Simulation summary

crystal  symmetry  system  theory  remark  result
Ge–As–Te glass (13 at.% Ge, 24 at.% As and 63 at.% Te)  -  -  r2SCAN with HSE06's shift  a learned potential made the glass  refractive index at 1550 nm 4.245
Li2RaGeSe4  No. 121  -1.6% (001) biaxial strain  PET-MAD-S 1.6 (machine-learned potential)  -  energy relative to the unstrained cell 2.180 meV/atom; mean in-plane stress, positive in tension -0.806 GPa
MgZr2Ga2  No. 127  -  r2SCAN, with independent particles  -  film's extinction coefficient k at 193 nm 2.46; film's refractive index n at 193 nm 1.79; thickness for an optical density of 3 at 193 nm 43 nm
NaSnGaF6  No. 143  at the lattice parameters of InSnGaF6  HSE06+BSE  -  binding energy of the lowest direct exciton 1.434 eV; energy of the lowest bright exciton 4.182 eV; refractive index at 589 nm with excitons 1.733